Calculated properties

Compound; Symmetry; Theory; Remark; Result
CaLa₂Zn; P4/mmm; PBEsol+D3(BJ); doubtful: it relaxed to a cell whose proportions differ from the given one's by over 8%; unit cell volume (Z = 1) 114.8 Å³
SrGa₄; I4/mmm; PET-MAD-S 1.6 (machine-learned potential); -; unit cell volume (Z = 2) 208.2 Å³
Mg₂HfTi₂C₂O₃; R3̄m; r2SCAN; -; unit cell volume (hexagonal axes, Z = 3) 310.2 Å³
K₂SrBe₂Cl₈; R3̄m; r2SCAN; -; "unit cell volume (hexagonal axes) 957.1 Å³; number of formula units Z 3"
B11 TiAu; P4/nmm; PBEsol; -; "unit cell volume 65.68 Å³; number of formula units Z 2; volume per atom 16.42 Å³"
Sb₃AlAs₄; P3m1; SCAN0; doubtful: it relaxed to a cell whose proportions differ from the given one's by over 8%; "unit cell volume 267.4 Å³; number of formula units Z 1; volume per atom 33.42 Å³"
Pt₃Tl₂; P6₃/mmc; r2SCAN; -; unit cell volume (Z = 4) 392.8 Å³
TiSnS₂Se₂; P3m1; r2SCAN+D3(BJ); -; "unit cell volume 136.1 Å³; number of formula units Z 1"
vacancy-ordered double perovskite Cs₂SnCl₆; -; PBEsol; -; unit cell volume (Z = 4) 1101 Å³
CdZn5O6; Cm; PET-OMAD-S (machine-learned potential); -; unit cell volume (Z = 2) 298.6 Å³
Ga₄N₃P; Cm; LDA; -; "unit cell volume 210.2 Å³; number of atoms in the cell 16"
Al₂PSb; R3m; PET-MAD-S 1.6 (machine-learned potential); -; "unit cell volume (hexagonal axes) 297.5 Å³; number of atoms in the cell 12; volume per atom 24.79 Å³"
Sn₂TiSe₆; C2/m; vdW-DF2; -; "unit cell volume 510.0 Å³; number of formula units Z 2"
WNbS₂Se₂; P6̄m2; optB88-vdW; -; unit cell volume (Z = 1) 124.4 Å³
CsHf5Zr2N8; R-3m; r2SCAN; -; "unit cell volume (hexagonal axes) 626.9 Å³; number of atoms in the cell 48"
WBO₄; I4̄; r2SCAN; -; unit cell volume (12 atoms) 188.7 Å³
La₄PtIn₃; Pmm2; vdW-DF2; -; unit cell volume (8 atoms) 269.0 Å³
Sn₂SiGeO₈; P1; revPBE; -; "unit cell volume (12 atoms) 232.7 Å³; volume per atom 19.39 Å³"
RaSrS₂; R3̄m; PET-MAD-S 1.6+D3(BJ) (machine-learned potential); -; "unit cell volume (hexagonal axes) 370.9 Å³; number of formula units Z 3"
WPd₃; Fmmm; PBEsol; -; "unit cell volume (16 atoms) 232.4 Å³; volume per atom 14.53 Å³"
TlIn₂IO₈; Cmmm; r2SCAN; -; "unit cell volume 309.4 Å³; number of formula units Z 2"
SnPbSeTe; C2; r2SCAN; -; "unit cell volume 509.9 Å³; number of formula units Z 4"
body-centered cubic Ag₃PO₄; -; SevenNet-l3i5 (machine-learned potential); -; "unit cell volume 228.7 Å³; number of formula units Z 2"
SrMnGa₂O₆; C2/c; r2SCAN+U; -; "unit cell volume 515.2 Å³; number of atoms in the cell 40"
KNa3In4Te8; P422; PBEsol; -; "unit cell volume (16 atoms) 493.7 Å³; volume per atom 30.85 Å³"
BaCO₃; Imm2; vdW-DF-C09; -; "unit cell volume (10 atoms) 155.0 Å³; volume per atom 15.50 Å³"
Ta₃NbSn₈; P422; r2SCAN; -; "unit cell volume 268.0 Å³; number of formula units Z 1"
Re₂NiSn₃; Cmmm; optPBE-vdW; -; "unit cell volume 240.2 Å³; number of formula units Z 2; volume per atom 20.01 Å³"
Ag₂GaAlSe₄; I4̄; r2SCAN+rVV10; -; "unit cell volume 389.9 Å³; number of formula units Z 2; volume per atom 24.37 Å³"
BaB₃N₃F₂; P3̄; r2SCAN; -; unit cell volume (18 atoms) 236.7 Å³
L12 Pd3Sn; Pm-3m; rVV10; -; "unit cell volume 67.64 Å³; number of atoms in the cell 4"
LiGdSi; P6̄2m; PBE; -; "unit cell volume (9 atoms) 185.5 Å³; volume per atom 20.61 Å³"